First-principles data

WIr2Co (I4/mmm, tetragonal) | DFT (r2SCAN) (remark: another spin order may be lower) | magnetic moment: 1.86 μB/formula unit
CsNi4As2 (Cmmm, orthorhombic) | DFT (r2SCAN) (remark: the magnetic order is undecided) | magnetic moment: 0.00 μB/formula unit
KVSe2 (R3m, rhombohedral) | rSCAN (remark: another spin order may be lower) | magnetic moment: 2.0 μB/formula unit
ZrFeNi6 (P4/mmm, tetragonal) | r2SCAN+rVV10 (remark: another spin order may be lower) | magnetic moment: 5.12 μB/formula unit
ScCoRhSn (Pmmm, orthorhombic) | AM05 (remark: another spin order may be lower) | magnetic moment: 0.73 μB/formula unit
Sc3CoPt2 (P4/mmm, tetragonal) | LDA+SOC | magnetic moment: 0.00 μB/formula unit
RuCo4NiTi2 (R-3m) | DFT (r2SCAN) (remark: doubtful; another spin order may be lower) | magnetic moment: 6.90 μB/formula unit
Rb3Nb2S11 (P2_1/c, monoclinic) | HSEsol | magnetic moment: 0.00 μB/formula unit
LuCd2TaO6 (C2/m, monoclinic) | r2SCANh | magnetic moment: 0.00 μB/formula unit
Cs2RbMn3F9 (P6_3/mmc, hexagonal) | PBE+U | magnetic moment: 0.00 μB/formula unit
CaLa2Cu2Zn4 (Cmmm, orthorhombic) | DFT-PBEsol | magnetic moment: 0.00 μB/formula unit
RbLaSe2 (R-3m, rhombohedral) | r2SCAN+rVV10 | magnetic moment: 0.00 μB/formula unit
AgTa3Se6 (Cmc2_1, orthorhombic) | DFT (r2SCAN) | magnetic moment: 0.00 μB/formula unit
silicane (SiH) (P-3m1) | DFT (r2SCAN) | magnetic moment: 0.00 μB/formula unit
CrNi3Pt4 (I4/mmm, tetragonal) | DFT (r2SCAN) | magnetic moment: 0.21 μB/formula unit
Pd3Ge4 (R-3m) | DFT (r2SCAN) | magnetic moment: 0.00 μB/formula unit
SrCu2B2O6 (I4/mcm) | LAK (remark: not the ground state) | magnetic moment: 2.00 μB/formula unit
Pb2O3 (lead sesquioxide) (R3c, rhombohedral) | DFT (r2SCAN) | magnetic moment: 0.00 μB/formula unit
monoclinic cobalt diantimonide | DFT (r2SCAN) | magnetic moment: 0.00 μB/formula unit
Sr2TiMnO6 (Fm-3m, cubic) | PBE+U (remark: not the ground state) | magnetic moment: 3.0 μB/formula unit
LiMn8Ge3 (I-4m2, tetragonal) | DFT (r2SCAN) | magnetic moment: 4.73 μB/formula unit
NiFe3O6 (Cmmm, orthorhombic) | hybrid DFT (HSE06) (remark: not the ground state) | magnetic moment: 8.0 μB/formula unit
UHBrCl (R3m, rhombohedral) | r2SCAN+rVV10 | magnetic moment: 0.00 μB/formula unit
SrFe2Ge2 (Pmmn, orthorhombic) | DFT-PBE | magnetic moment: 0.00 μB/formula unit